First-principles data

formula & space group & case & theory & remark & result \\
\hline
ScHf2Ti3N6 & C2/m, no. 12 & - & r²SCAN & - & orbital-resolved DOS at EF for Sc 3d (eV⁻¹ per Sc atom) 0.27; orbital-resolved DOS at EF for Hf 5d (eV⁻¹ per Hf atom) 0.28; orbital-resolved DOS at EF for Ti 3d (eV⁻¹ per Ti atom) 0.96; orbital-resolved DOS at EF for N 2p (eV⁻¹ per N atom) 0.094 \\
AcTiAsO2 & Cmcm & at 600 K & r²SCAN & - & median free path of the heat carriers 6.4 nm; median group velocity of heat-carrying phonons 2.6 km s⁻¹; median heat-carrier lifetime 2.9 ps \\
GeSb2Te4 (GST124) & R3m, no. 160 & p-type conduction & r²SCAN + spin-orbit coupling & The undoped crystal's own electrons and holes change the coefficient by 10 μV/K or more up to 10¹⁹ per cm³ at 300 K, up to 10²⁰ at 600 K and up to 10²⁰ at 900 K, and the second set's often at heavier doping and lower temperature too. Those values hang on the overlap, and on giving electrons and holes the same relaxation time. r2SCAN can close a real gap. HSE06 gives these bands no gap & S (900 K, doping 1e+18 cm⁻³) 23 μV K⁻¹; S (900 K, doping 1e+19 cm⁻³) 31 μV K⁻¹; S (900 K, doping 1e+20 cm⁻³) 81 μV K⁻¹; S (900 K, doping 1e+21 cm⁻³) 69 μV K⁻¹ \\
AlN (aluminum nitride) & - & nearest-neighbor S_N–N_i pair & PBE0 & the host may rearrange around S_N–N_i(+2) & binding energy of the complex for (S_N-N_i)^{••} from S_N^{•} + N_i^{•} (energy released on pairing) -1.31 eV \\
TaB2 (tantalum diboride) & I41/amd, no. 141 & - & PBEsol + spin-orbit coupling & - & ΔSC 1.1 meV; relative width of the superconducting gap distribution 24 %; London penetration length 30 nm; coherence length in the superconducting state 100 nm; γ (with electron-phonon mass enhancement) 3.6 mJ/(K² mol of formula units); DOS at EF summed over both spin channels 0.30 per eV per atom \\
Mn3Fe(PO4)4 & Pm, no. 6 & - & r²SCAN+U and HSE06 & - & wavenumber ν̃ of the most intense IR line 1020 1/cm; intensity of the strongest infrared line 2952 km/mol; total IR intensity 24239 km/mol; highest infrared-active longitudinal optical mode frequency 1221 1/cm \\
Cs2AgMnSe4 & Fddd, no. 70 & - & r²SCAN+rVV10 & - & 5p orbital population per Cs atom (occupied states) 6.0; occupied Cs 5p band center relative to the Fermi level -8.44 eV; 4d orbital population per Ag atom (occupied states) 9.7; occupied Ag 4d band center relative to the Fermi level -4.18 eV; 3d orbital population per Mn atom (occupied states) 5.5; occupied Mn 3d band center relative to the Fermi level -3.03 eV \\
K2NaVS4 & Pmn21, no. 31 & - & r²SCAN+rVV10 shifted to the HSE06 gap & - & computed energy difference ΔE (absorption onset minus band gap) 0.18 eV; photon energy hν at the 10 per micron onset of direct absorption 2.75 eV; absorption coefficient at 589 nm from direct transitions 0.00 per μm; photovoltaic efficiency limit of a 0.5 μm film from direct optical transitions 10.4 % \\
PbEu2S3 & P-3m1, no. 164 & - & r²SCAN+rVV10 & - & interband ε2 at 3 eV 1.2; interband ε2 at 5 eV 16 \\
SrLaI4 & C2/c, no. 15 & - & r²SCAN+rVV10 & - & mean net atomic charge of Sr from Bader analysis 1.56 e; mean net atomic charge of La from Bader analysis 1.40 e; mean net atomic charge of I from Bader analysis -0.74 e \\
Li4RaSb2 & R-3m, no. 166 & - & LDA+SOC & - & computed electronic band gap 0.3 eV \\
CaLaPt & P4/mmm, no. 123 & - & r²SCAN & - & orbital-resolved DOS at EF for Ca 3d (eV⁻¹ per Ca atom) 0.36; orbital-resolved DOS at EF for La 5d (eV⁻¹ per La atom) 1.00; orbital-resolved DOS at EF for La 4f (eV⁻¹ per La atom) 0.11; orbital-resolved DOS at EF for Pt 5d (eV⁻¹ per Pt atom) 0.068 \\
BaCo6As4 & I4/mmm, no. 139 & - & r²SCAN & - & average volume per atom 16 Å^3/atom \\
AlSiP & P3m1 & -3% uniaxial strain along [0001] & PBEsol & - & strain energy Es 9.178 meV/atom; σ (uniaxial, tension positive) -4.759 GPa \\
C2As4O4Se3 & C2/c, no. 15 & - & r²SCAN+D4 & doubtful & average electronic part of the relative permittivity 4.982; directionally averaged long-wavelength refractive index 2.232 \\
Pm-3m SrTl(100) on a Fm-3m NaF(100) substrate & - & - & r²SCAN+rVV10 & - & closest atomic contact across the interface 2.79 angstrom; interfacial dipole 0.570 eV \\
Na2ZnBr4 & Cmmm, no. 65 & +1% biaxial strain parallel to (001) & HSE06+BSE & - & Eb^exc of the direct-exciton ground state 0.921 eV; E_opt (first bright exciton) 3.765 eV; 589 nm refractive index with excitonic contributions included 1.977 \\
BaMgVF6 & P-31c, no. 163 & absolute temperature 300 K & r²SCAN+U & - & lattice thermal conductivity 2.0 W m⁻¹ K⁻¹; isotopically pure κph 2.0 W m⁻¹ K⁻¹; lattice thermal conductivity at a grain size of 100 nm 1.7 W m⁻¹ K⁻¹; lattice component of thermal diffusivity 0.86 mm²/s; ρc_v 2.28 MJ/(m³ K); heat-capacity-weighted mean anharmonic linewidth relative to frequency (%) 4.0 \\
rhombohedral barium bismuthate & R-3, no. 148 & +3.6% shear, axes [0001] and [11-20] & PET-MAD-S 1.6 (machine-learned potential) & - & strain energy Es 2.457 meV/atom; shearing stress (τ) 1.513 GPa \\
Ba3Pd4Zn4 & I-43m, no. 217 & - & MACE-MPA-0 (machine-learned potential) & - & incompressibility 47 GPa \\
ordered Hf0.5Zr0.5O2 & P21, no. 4 & - & r²SCAN & - & B/G 1.90; vl 6.66 km s⁻¹; speed of sound (transverse waves) 3.70 km s⁻¹; vm 4.12 km s⁻¹; Debye temperature θD 548 K; minimum phonon thermal conductivity 1.6 W m⁻¹ K⁻¹ \\
NaLiMgCl4 & Imma & - & r²SCAN & - & effective mass of electrons along the crystallographic b axis 0.42 m₀; electron effective mass along a 0.43 m₀; me* along c 0.45 m₀ \\
Sc3CrAl3Ge2 & P-62m, no. 189 & - & r²SCAN & - & magnitude of the Cr quadrupole coupling constant 8.82 MHz; frequency of the uppermost Cr NQR line 4.42 MHz; Vzz(Al) -2.29 ×10²¹ V/m²; EFG asymmetry (Al) 0.52; magnitude of the Al quadrupole coupling constant 8.13 MHz; frequency of the uppermost Al NQR line 2.33 MHz \\
Zr5Co2Au & I4/mcm, no. 140 & - & r²SCAN & - & 4d orbital population per Zr atom (occupied states) 3.1; occupied Zr 4d band center relative to the Fermi level -1.93 eV; 3d orbital population per Co atom (occupied states) 7.8; occupied Co 3d band center relative to the Fermi level -2.13 eV; 5d orbital population per Au atom (occupied states) 9.5; occupied Au 5d band center relative to the Fermi level -5.55 eV \\